DFT results

Q: What does phonons at Γ and the response to a field (r²SCAN) give for LiMgPdSn-type TiFeCoAl (temperature: 300, bands: hse06, carriers: holes, doping: 19)?
A: The relative permittivity εr (static, AMSET input) is 53.0 and the effective phonon energy for polar optical scattering is 45 meV.

Task: estimate the r²SCAN result for LaRhAs (I41md).
Answer: relative change in cell parameter a (%) for a relative volume change of 1% 0.42 and % change in c per 1% change in cell volume 0.15

Task: estimate the HSE result for C5H16CdCl2O9P2 (P-1, #2).
Answer: theoretical VBM–CBM gap 6.17 eV

Q: What does r²SCAN give for Nb3AsS3 (P63/m)?
A: The G is 55.7 GPa, the Young's modulus (Y) is 139 GPa, the ν is 0.25, the crystal density is 5.26 g/cm³, the inverse volume compressibility is 91.1 GPa and the universal anisotropy is 0.27.

Task: estimate the r²SCAN result for KDyTe2 (R-3m, #166).
Answer: G 20 GPa and Young's modulus (Y) 49 GPa

Q: What does r²SCAN give for CuRhS2 (P21/m)?
A: The C46 is -1.5 GPa.

Task: estimate the r²SCAN result for B in an interstitial position (B_i) in Y3AlN (Pm-3m, #221).
Answer: B–host binding energy for a single guest atom -0.94 eV, relaxation volume of one B interstitial 8.7 Å3 and ΔM_tot of the cell on adding one B atom 0.00 Bohr magnetons

Task: estimate the r²SCAN+rVV10 result for C6H18N4O6 (P21/c, #14).
Answer: electron effective mass mn* (density of states) 7.6 m₀, 300 K effective density of conduction-band states NC 5.3e+20 cm⁻³, energy separation between the two lowest conduction bands 0.00 eV, effective mass of holes 40 m₀, density-of-states mass md* for holes 23 m₀ and VB effective density of states at room temperature 2.8e+21 cm⁻³

Q: What does r²SCAN give for YCu2ScO2Se2 (P4mm, #99) (remark: signs depend on the cell's orientation)?
A: The second harmonic generation (SHG) coefficient d31 is -25.9 pm/V and the second harmonic generation (SHG) coefficient d33 is -1.84 pm/V.

Q: What does PET-OMAD-S+D3(BJ) (machine-learned potential) give for Na2TeBr4I2 (C2/m, #12)?
A: The lowest optical-branch frequency at the BZ center (negative for an imaginary mode) is 24.91 cm-1.

Task: estimate the GGA-PBEsol result for BaEu2Cu6Al3 (C2/m, #12).
Answer: shortest Cu–X distance (X in the first shell) 2.463 angstrom and longest Cu bond length in the first coordination shell 2.627 angstrom

Task: estimate the phonons at Γ and the response to a field (r²SCAN+rVV10) result for Sb2Se3 (P21/m) (temperature: 600, bands: hse06, carriers: electrons, doping: 19).
Answer: relative permittivity εr (static, AMSET input) 96.3 and effective phonon energy for polar optical scattering 19 meV

Q: What does r²SCAN+rVV10 give for C6H3Br3N2 (Pca21, #29)?
A: The shortest C–H bond length is 1.07 angstrom, the dNN(C–C) is 1.20 angstrom, the shortest C–N bond length is 1.31 angstrom and the shortest C–Br bond length is 1.86 angstrom.

Q: What does r²SCAN+rVV10 with HSE06 band edges give for a monoclinic Ir4Si5(001)/rhombohedral InSe(0001) Schottky contact (remark: this method failed a lab check: a barrier's change between two metals on one substrate)?
A: The n-type barrier height is 0.07 eV and the p-type barrier height is 1.06 eV.

Task: estimate the r²SCAN result for Ba2Pd4ZnGe3 (P-4m2, #115).
Answer: ε1 at 633 nm -7.0 and ε2 at 633 nm 13

Q: What does GGA-PBEsol give for Fe2Pt3Pd7 (C2/m, #12) (+3.6% shear, axes [010] and [100])?
A: The DOS near EF (about ±0.4 eV) is 1.040 states/eV per atom, the electron spin polarization in an energy window around EF is -22.50 %, the maximum local spin moment is 3.305 Bohr magnetons, the energy difference ΔE with respect to the unstrained lattice is 5.452 meV atom⁻¹ and the shearing stress is 3.387 GPa.